r²SCAN run on Sc2Pt5Ga [Pbam] finished: ρλ along the worst axis = 21.4 ×10⁻¹⁶ Ω m²
r2SCAN+rVV10 run on Ba₂Sr₄Bi₃O₂ [I4/mmm, No. 139] finished: ρλ along the worst axis = 287 ×10⁻¹⁶ Ω m²
r²SCAN run on BiRhSbO₆ [P3̄1c, No. 163] finished: ρλ along the worst axis = 50.2 ×10⁻¹⁶ Ω m², charge-current spin polarization P_j = -81 %
r²SCAN run on ScRh2PtB [P4/mmm] finished: ρλ along the worst axis = 310 ×10⁻¹⁶ Ω m²